Computed values

Rh₃BaGe₂ in P6/mmm
functional: SevenNet-0 (machine-learned potential)
unit cell volume (6 atoms): 112.5 Å³

BaIr4S8 in C2/m
functional: r2SCAN meta-GGA
conventional cell volume: 480.7 Å³
number of atoms in the cell: 26
volume per atom: 18.49 Å³

InPt₂Se₃ in P3̄m1
functional: r2SCAN+rVV10
unit cell volume (Z = 2): 253.3 Å³
volume per atom: 21.11 Å³

Mg2CdCl6 in P-31m
functional: vdW-DF-C09
volume of the conventional unit cell (9 atoms): 204.2 Å³

ordered Na₃BSe₂.₅S₀.₅ in P1
functional: r2SCAN meta-GGA
unit cell volume (14 atoms): 321.5 Å³
volume per atom: 22.96 Å³

stannite-type SnCoCu₂S₄
functional: r2SCAN meta-GGA
unit cell volume: 310.2 Å³
number of formula units Z: 2

spinel Fe₂GeO₄
functional: optB88-vdW
cell volume V (Z = 8): 598.1 Å³
volume per atom: 10.68 Å³

AlAu₂Zr in P6₃/mmc
functional: PET-OMat-S (machine-learned potential)
volume of the unit cell: 150.4 Å³
number of formula units Z: 2

orthorhombic WP
functional: DFT (PBEsol)
unit cell volume (8 atoms): 114.4 Å³
volume per atom: 14.30 Å³

Al₂Cr₃HfC₂ in P3m1
functional: TM
unit cell volume: 96.85 Å³
number of formula units Z: 1

Zr2AlSi2 in Immm
functional: HSE06 hybrid DFT
unit cell volume (Z = 2): 170.6 Å³

Zn4Ag3 in I4/mmm
functional: r2SCAN meta-GGA
cell volume V (Z = 2): 214.5 Å³

Al₃B₄N in R3m
functional: r2SCAN meta-GGA
volume of the conventional unit cell (hexagonal axes): 218.9 Å³
number of formula units Z: 3

Al₃Rh₂Ti in P4/mmm
functional: OFR2
cell volume V: 84.46 Å³
number of formula units Z: 1

Cd₃ZnSe₂Te₂ in Amm2
functional: DFT (PBEsol)
unit cell volume: 471.5 Å³
number of formula units Z: 2

ordered InP₀.₂₅As₀.₂₅Sb₀.₅ in Amm2
functional: WC
unit-cell volume (16 atoms): 494.9 Å³

V₃WNb₂C₃ in R3
functional: vdW-DF-cx
unit cell volume (hexagonal axes, Z = 3): 326.4 Å³

GdScTa2B6 in Pmc21
functional: r2SCAN meta-GGA
unit cell volume (Z = 2): 228.0 Å³

1T-NiTe₂
functional: PBE+D3(BJ)
volume of the conventional unit cell: 65.23 Å³
number of formula units Z: 1

K₃SnHF₈ in C2/c
functional: r2SCAN meta-GGA
conventional cell volume (52 atoms): 836.7 Å³

RuCuBaYO₅ in P4mm
functional: PET-OMat-S (machine-learned potential)
cell volume (Z = 1): 119.6 Å³
volume per atom: 13.29 Å³

Zn₂Cd₃S₄Se in R3m
functional: Stillinger-Weber (force field)
cell volume V (hexagonal axes): 696.5 Å³
number of formula units Z: 3

PbSnSe2 in P4/mmm
functional: DFT (PBE)
unit-cell volume: 115.4 Å³
number of atoms in the cell: 4

Ga₂YLaO₆ in C2/c
functional: r2SCAN meta-GGA
unit-cell volume (Z = 4): 571.6 Å³
volume per atom: 14.29 Å³